Simulation summary

Compound  Symmetry  Functional  Result
NaSmS2 (sodium samarium sulfide)  R-3m  DFT (r2SCAN)  NN Sm–S separation 2.81 angstrom; NN Na–S separation 2.94 angstrom
columbite-type NiV2O6  Pbcn  r²SCAN+U  NN V–O separation 1.68 angstrom; NN Ni–O separation 2.02 angstrom
Al2AmBr8 (aluminum americium bromide)  P2/c  r²SCAN+rVV10  NN Al–Br separation 2.30 angstrom; NN Am–Br separation 3.14 angstrom
BaLaCuS3 (barium lanthanum copper sulfide)  Cmcm  r²SCAN+rVV10  NN Cu–S separation 2.33 angstrom; NN La–S separation 2.83 angstrom; NN Ba–S separation 3.15 angstrom
ZnSn2O2(PO4)2  Fdd2  DFT (r2SCAN)  NN P–O separation 1.53 angstrom; NN Zn–O separation 1.91 angstrom; NN Sn–O separation 1.95 angstrom
Sr10Cu5W2Mo3O30  P-1  DFT (r2SCAN)  NN Mo–O separation 1.91 angstrom; NN W–O separation 1.91 angstrom; NN Cu–O separation 1.95 angstrom; NN Sr–O separation 2.63 angstrom
Y3Pd2Al9 intermetallic  Immm  DFT (r2SCAN)  NN Pd–Al separation 2.54 angstrom; Al–Al nearest-neighbor distance 2.61 angstrom; NN Y–Al separation 3.10 angstrom
NaNbOBr4  C2  r²SCAN+rVV10  NN Nb–O separation 1.77 angstrom; NN Nb–Br separation 2.55 angstrom; NN Na–Br separation 3.13 angstrom
Rb2CdZnP2  P-6m2  r²SCAN+rVV10  NN Cd–P separation 2.46 angstrom; NN Zn–P separation 2.46 angstrom; NN Rb–Zn separation 3.60 angstrom
CsSrSbSe4  P21/m  r²SCAN+rVV10  NN Sb–Se separation 2.47 angstrom; NN Sr–Se separation 3.15 angstrom; NN Cs–Se separation 3.54 angstrom
BiAuO2 (bismuth gold oxide)  R-3m  DFT (r2SCAN)  NN Au–O separation 2.01 angstrom; NN Bi–O separation 2.39 angstrom
Yb2LuBiO6 (ytterbium lutetium bismuth oxide)  P21/c  DFT (r2SCAN)  NN Lu–O separation 2.15 angstrom; NN Yb–O separation 2.17 angstrom; NN Bi–O separation 2.27 angstrom